Calculated properties

compound	symmetry	functional	result
FeSbTe4	P2/m	rev-vdW-DF2	volume of the unit cell (6 atoms) 160.0 Å³; volume per atom 26.67 Å³
CH6N6O	P2_1/c	r2SCAN+rVV10	volume of the unit cell 446.3 Å³; number of atoms in the cell 56
Y5Mg4	P6_3/mcm	DFT-r2SCAN	volume of the unit cell 522.5 Å³; number of formula units Z 2
Ag2NiGeS4	P1	DFT-r2SCAN	volume of the unit cell (Z = 1) 166.4 Å³
ScNi2Sb	P63/mmc	DFT-PBEsol	volume of the unit cell 123.0 Å³; number of atoms in the cell 8; volume per atom 15.38 Å³
La2Rh2Au	P2/m	r2SCAN-L	volume of the unit cell (Z = 1) 117.7 Å³
K3LuBr6	C2/m	DFT-r2SCAN	volume of the unit cell (20 atoms) 734.6 Å³; volume per atom 36.73 Å³
LiLuRhPt	F-43m	DFT-r2SCAN	volume of the unit cell 259.2 Å³; number of formula units Z 4
Na2BaBeI6	Cmc2_1	DFT-r2SCAN	volume of the unit cell 1589 Å³; number of atoms in the cell 40; volume per atom 39.72 Å³
IrCu3H6	P-31c	DFT-r2SCAN	volume of the unit cell (Z = 2) 196.4 Å³
MgB2GeO6	R-3	PET-OMat-S (machine-learned potential)	volume of the unit cell (hexagonal axes, Z = 3) 270.7 Å³; volume per atom 9.024 Å³
ScPtNiGa	P-6m2	PET-OMat-S (machine-learned potential)	volume of the unit cell 129.0 Å³; number of atoms in the cell 8